Simulation summary

Compound, Space group, Case, Method, Remark, Result
Mg3MoN4, Pmn21, electrons, r2SCAN with spin–orbit coupling, -, S at carrier concentration 1e+18 cm⁻³ and T = 300 K -745 μV/K; S at carrier concentration 1e+19 cm⁻³ and T = 300 K -546 μV/K; S at carrier concentration 1e+20 cm⁻³ and T = 300 K -350 μV/K; S at carrier concentration 1e+21 cm⁻³ and T = 300 K -160 μV/K
chalcopyrite MgSnAs2, I-42d, holes, r2SCAN with spin–orbit coupling, "The undoped crystal's own electrons and holes change the coefficient by 10 μV/K or more up to 10¹⁸ per cm³ at 900 K, and the second set's often at heavier doping and lower temperature too. Those values hang on the gap, and on giving electrons and holes the same relaxation time. r2SCAN usually makes a gap too narrow. HSE06 gives these bands a gap of 1.25 eV", S at carrier concentration 1e+18 cm⁻³ and T = 300 K 448 μV/K; S at carrier concentration 1e+19 cm⁻³ and T = 300 K 267 μV/K; S at carrier concentration 1e+20 cm⁻³ and T = 300 K 130 μV/K; S at carrier concentration 1e+21 cm⁻³ and T = 300 K 49 μV/K
Ti(CO3)2, "P21/c, No. 14", p-type carriers, r2SCAN with spin–orbit coupling, -, S at carrier concentration 1e+18 cm⁻³ and T = 300 K 642 μV/K; S at carrier concentration 1e+19 cm⁻³ and T = 300 K 446 μV/K; S at carrier concentration 1e+20 cm⁻³ and T = 300 K 266 μV/K; S at carrier concentration 1e+21 cm⁻³ and T = 300 K 142 μV/K
Zr2Ni2InSb, I-42d, holes, HSE06 with spin–orbit coupling, -, S at carrier concentration 1e+18 cm⁻³ and T = 300 K 656 μV/K; S at carrier concentration 1e+19 cm⁻³ and T = 300 K 458 μV/K; S at carrier concentration 1e+20 cm⁻³ and T = 300 K 261 μV/K; S at carrier concentration 1e+21 cm⁻³ and T = 300 K 86 μV/K
ScSi4B18C, C2/m, holes, r2SCAN with spin–orbit coupling, "The undoped crystal's own electrons and holes change the coefficient by 10 μV/K or more up to 10¹⁸ per cm³ at 900 K, and the second set's often at heavier doping and lower temperature too. Those values hang on the gap, and on giving electrons and holes the same relaxation time. r2SCAN usually makes a gap too narrow", S at carrier concentration 1e+18 cm⁻³ and T = 300 K 572 μV/K; S at carrier concentration 1e+19 cm⁻³ and T = 300 K 379 μV/K; S at carrier concentration 1e+20 cm⁻³ and T = 300 K 207 μV/K; S at carrier concentration 1e+21 cm⁻³ and T = 300 K 71 μV/K
chalcopyrite CuAlSe2, "I-42d, No. 122", n-type conduction, r2SCAN with spin–orbit coupling, -, S at carrier concentration 1e+18 cm⁻³ and T = 300 K -257 μV/K; S at carrier concentration 1e+19 cm⁻³ and T = 300 K -96 μV/K; S at carrier concentration 1e+20 cm⁻³ and T = 300 K -26 μV/K
W3MoS8, P-6m2, electrons, r2SCAN with spin–orbit coupling, "The undoped crystal's own electrons and holes change the coefficient by 10 μV/K or more up to 10¹⁸ per cm³ at 900 K, and the second set's often at heavier doping and lower temperature too. Those values hang on the gap, and on giving electrons and holes the same relaxation time. r2SCAN usually makes a gap too narrow", S at carrier concentration 1e+18 cm⁻³ and T = 300 K -503 μV/K; S at carrier concentration 1e+19 cm⁻³ and T = 300 K -307 μV/K; S at carrier concentration 1e+20 cm⁻³ and T = 300 K -139 μV/K; S at carrier concentration 1e+21 cm⁻³ and T = 300 K -56 μV/K
NaSn(C2O4)F·H2O, "P-1, No. 2", n-type conduction, HSE06 with spin–orbit coupling, -, S at carrier concentration 1e+18 cm⁻³ and T = 300 K -706 μV/K; S at carrier concentration 1e+19 cm⁻³ and T = 300 K -508 μV/K; S at carrier concentration 1e+20 cm⁻³ and T = 300 K -312 μV/K; S at carrier concentration 1e+21 cm⁻³ and T = 300 K -129 μV/K